Simulation summary

compound	space group	case	method	lowest Γ-point phonon frequency excluding acoustic modes (imaginary reported as negative) [cm^-1]
Ti2NiAu	P4mm	+2.4% (100) biaxial strain, out-of-plane dimension fixed	DFT (PBEsol)	114.5
CaSnTeO6	P312	-	MACE-MPA-0 (machine-learned potential)	128.3